## CoGe (space group F-43m)
r2SCAN+rVV10 results
volume of the unit cell: 140.1 Å³
number of atoms in the cell: 8

## Mg4ZnO5 (space group R-3m)
MACE-MPA-0 (machine-learned potential) results
cell volume (hexagonal axes): 292.5 Å³
number of atoms in the cell: 30

## AlGaPAs (space group Pmc21)
LDA results
volume of the conventional unit cell: 169.4 Å³
number of formula units Z: 2

## Bi2OSe2 (space group Cmc21)
r2SCAN results
unit-cell volume: 502.4 Å³
number of atoms in the cell: 20